Simulation summary

Al2GaLaO6 in P-1 was studied in rMS-RPBEl (remark: doubtful: it includes the strain energy of another functional's geometry), where its E_f equals -2.68 eV/atom. Within r2SCAN+rVV10, GeN2Br2 in C2/m is found to have an E_f of -0.34 eV/atom.